First-principles data

r2SCAN with HSE06 band edges run on BaMo4O8(PO4)2 in I-42m, interstitial O, in the growth that favours it most (remark: further charges may be stable) finished: formation energy with Fermi level at valence band top (charge 0) = 2.11 eV, formation energy with Fermi level at valence band top (charge -1) = 3.94 eV, formation energy with Fermi level at valence band top (charge -2) = 6.87 eV
LDA run on zinc(II) selenide in R3m finished: computed smallest direct gap = 1.276 eV [measured: ZnSe (F-43m): band gap 2.58 eV (298 K, direct)]
r²SCAN run on Bi₄Ti₅ in I4/m finished: computed band gap = 0.00 eV
r2SCAN+U run on O₆SbUZn in P3̄1c finished: energy above hull = 13 meV/atom, density = 7.80 g/cm³
M06 run on CaO₅Pb₂ in C2/c finished: computed band gap = 2.48 eV
r2SCAN+U run on O₂₄P₆TiW₃ in P1 finished: net moment = 0.00 μB per atom
SevenNet-0 (machine-learned potential) run on ordered YIr₂Ge₁.₅Si₀.₅ in P4̄m2, neutral Si-site vacancy, 40-atom cell, from the pure elements finished: defect formation energy = 2.06 eV
HSE06 run on perovskite cesium cadmium fluoride(110) surface, outermost layer half a plane of F, subsurface CsCdF, from the bulk band edges finished: surface ionization energy = 8.75 eV
r2SCAN+rVV10 run on Pb₂Se₄Si in P2₁/c finished: energy above hull = 0.0 meV/atom, cohesive energy = 3.73 eV/atom, density = 6.34 g/cm³, formation energy with spin-orbit coupling = -0.553 eV/atom
PET-OMat-S (machine-learned potential) run on AlCoRu in P3m1 (remark: without LO-TO splitting) finished: top optical phonon = 343 cm⁻¹
r2SCAN+rVV10 run on Br₆NaPaRb in P3̄1c finished: energy above hull = 25 meV/atom, cohesive energy = 3.77 eV/atom, density = 3.98 g/cm³, formation energy with spin-orbit coupling = -1.793 eV/atom
r2SCAN+rVV10 run on BFeO₄Pb in Pnma finished: isotropic shear modulus = 37.1 GPa, isotropic Young's modulus = 95.7 GPa, isotropic Poisson's ratio = 0.289, elastic constant C11 = 70.7 GPa, elastic constant C12 = 41.3 GPa, elastic constant C13 = 80.2 GPa
Boltzmann equation in r2SCAN, with Te's mass set to 45 run on Sc2TeO6 in P321, temperature: 300, mass of: Te, mass: 45.0 finished: share of the lattice thermal conductivity that is tunnelling between modes at 300 K by the Boltzmann equation in r2SCAN, with one element's mass changed = 8.14 %, share of the heat-carrying phonons' scattering that is by four-phonon collisions at 300 K by the Boltzmann equation in r2SCAN, with one element's mass changed = 2.4 %, free path beyond which half of the heat is carried at 300 K by the Boltzmann equation in r2SCAN, with one element's mass changed = 55.9 nm, lattice thermal conductivity along a at 300 K by the Boltzmann equation in r2SCAN, with one element's mass changed = 7.30 W/(m K), lattice thermal conductivity along b at 300 K by the Boltzmann equation in r2SCAN, with one element's mass changed = 7.30 W/(m K), lattice thermal conductivity along c at 300 K by the Boltzmann equation in r2SCAN, with one element's mass changed = 8.01 W/(m K)
r²SCAN run on ReS₂SeSnTe in Cm, +1.5% biaxial strain in the (010) plane finished: volume = 25.5 Å³ per atom
r²SCAN run on Ni₄PdV₅ in P4/mmm finished: mean Bader basin volume (V) = 10.3 Å³, mean Bader basin volume (Ni) = 13.5 Å³, mean Bader basin volume (Pd) = 16.2 Å³
r2SCAN+rVV10 run on AlP₄Ti₃ in P6₃/mmc (remark: the magnetic order is undecided) finished: largest atomic moment = 0.57 μB, magnetisation = 0.00 T, size of the spin polarisation at Fermi level = 0.00 %, lead of parallel spins over the best other order = -1 meV per magnetic atom